Simulation summary

r2SCAN+rVV10 with HSE06 band edges gives a Mo vacancy (V_Mo) in MoSeS (#187) (site 1d at 1/3 2/3 0.5, in the growth that favours it most) a ΔH_f (E_F = E_VBM + E_g/2) of 3.58 eV.
r2SCAN+rVV10 with HSE06 band edges gives an Al antisite on the Cu site (Al_Cu) in Cu2Al2Te3S (#5) (in the growth that favours it most) (remark: further charges may be stable) a ΔH_f (E_F = E_VBM + E_g/2) of 2.35 eV.
r2SCAN+rVV10 with HSE06 band edges predicts that F incorporated on the S sublattice (F_S) in CuScSb2S5 (#36) (site 4a at 0 0.15 0.43, in the growth that favours it most) has a ΔH_f (E_F = E_VBM + E_g/2) of 1.26 eV.
r2SCAN with HSE06 band edges predicts that N incorporated on the S sublattice (N_S) in Hg2CdZnS4 (#121) (in the growth that favours it most) (remark: further charges may be stable) has a ΔH_f (E_F = E_VBM + E_g/2) of 3.98 eV.